Simulation summary

r2SCAN+U predicts that Li3CrO3F (Pmmm) (remark: the magnetic order is undecided) has a net spin moment of 0.25 μB/atom.
DFT (PBE) gives TiGa2 (P6/mmm) a net spin moment of 0.11 μB/atom.
r2SCAN+rVV10 gives Bi8Se9 (R-3m) a net spin moment of 0.00 μB/atom.
r2SCAN meta-GGA predicts that RbZrS2 (P63/mmc) has a net spin moment of 0.00 μB/atom.
r2SCAN+U+rVV10 gives Fe2(OH)2F4·3H2O (C2) a net spin moment of 0.00 μB/atom.
r2SCAN meta-GGA gives CaGaSiH (P4/nmm) a net spin moment of 0.00 μB/atom.
r2SCAN+rVV10 gives LaCuGa2 (Cmcm) a net spin moment of 0.00 μB/atom.
r2SCAN meta-GGA predicts that Sr2MnOsO6 (I-4) (remark: the magnetic order is undecided) has a net spin moment of 0.40 μB/atom.